Calculated properties

Within r2SCANh, B1 O16 Zn15 in Cm is found to have a unit-cell volume (Z = 2) of 725.8 Å³.

potassium hexafluororuthenate(V) in P312 was studied in DFT (PBEsol), where its conventional cell volume (8 atoms) equals 152.9 Å³.

Ca2SiO4 in P21/c was studied in DFT (PBEsol), where its unit cell volume equals 374.9 Å³ and its number of atoms in the cell equals 28.

Within GFN1-xTB (tight binding), MoWSe6 in C2/m is found to have a unit cell volume (32 atoms) of 667.5 Å³ and a volume per atom of 20.86 Å³.

S1 Si1 Ti1 in P4/nmm was studied in DFT (r2SCAN), where its unit cell volume (6 atoms) equals 89.28 Å³ and its volume per atom equals 14.88 Å³.

Within revPBE, magnesium tetraboride in Pnma is found to have a cell volume V (20 atoms) of 181.8 Å³.

Within DFT (PBEsol), C4 Mo1 Si3 in P3m1 is found to have a unit-cell volume of 87.57 Å³ and a number of atoms in the cell of 8.

Fe3 Zn1 in Fm$\bar{3}$m was studied in DFT (r2SCAN), where its unit cell volume equals 194.4 Å³ and its number of formula units Z equals 4.

Ca1 La2 O6 Ti1 in R$\bar{3}$ was studied in hybrid DFT (HSE06), where its unit-cell volume (hexagonal axes) equals 407.0 Å³ and its number of formula units Z equals 3.

Within rMS-RPBEl, O2 P2 Te1 in I4/mmm is found to have a unit cell volume (10 atoms) of 141.2 Å³.

Within r2SCAN+rVV10, Cs1 Mn1 Sb2 in I4/mmm is found to have a conventional cell volume of 547.7 Å³ and a number of atoms in the cell of 16.

Within DFT (r2SCAN), Fe2 Pd3 in R$\bar{3}$m is found to have a conventional cell volume (hexagonal axes, 15 atoms) of 210.3 Å³ and a volume per atom of 14.02 Å³.

Within TM, Ga1 N2 Sc1 in R$\bar{3}$m is found to have a unit cell volume (hexagonal axes) of 125.4 Å³ and a number of atoms in the cell of 12.

Within PET-OMat-S+D3(BJ) (machine-learned potential), tin dioxide in P4$_2$/nmc is found to have a unit cell volume of 69.95 Å³ and a number of formula units Z of 2.

Within DFT (r2SCAN), TmPtIn in P-62m is found to have a unit cell volume of 188.5 Å³, a number of atoms in the cell of 9 and a volume per atom of 20.95 Å³.

Al3 Fe3 Pt2 Ru1 Ti3 in Imm2 was studied in PET-OMat-S (machine-learned potential), where its conventional cell volume equals 324.7 Å³ and its number of atoms in the cell equals 24.

Within DFT (PBEsol), Co1 Pt1 Si2 in Pmc2$_1$ is found to have a unit cell volume of 104.5 Å³ and a number of atoms in the cell of 8.

Al1 K2 Te4 Tl1 in I$\bar{4}$2m was studied in DFT (PBEsol), where its cell volume (16 atoms) equals 522.2 Å³ and its volume per atom equals 32.64 Å³.

Within DFT (r2SCAN), Ca1 Pb2 Sb2 in R$\bar{3}$m is found to have a volume of the conventional unit cell (hexagonal axes) of 504.9 Å³, a number of atoms in the cell of 15 and a volume per atom of 33.66 Å³.

chalcopyrite lithium aluminum telluride was studied in DFT (r2SCAN), where its unit cell volume equals 482.6 Å³ and its number of formula units Z equals 4.

Within SevenNet-l3i5 (machine-learned potential), zinc-blende cadmium oxide is found to have a cell volume (Z = 4) of 137.1 Å³.

Nb1 S8 Ta2 Ti1 in Pmm2 was studied in rVV10, where its unit cell volume (Z = 1) equals 241.5 Å³.

Within SevenNet-l3i5 (machine-learned potential), Ge1 Si1 Ti1 in F222 is found to have a cell volume of 360.9 Å³ and a number of formula units Z of 8.

Co1 Cu3 Mg4 in P4/mmm was studied in DFT (PBEsol), where its unit cell volume (Z = 1) equals 117.3 Å³.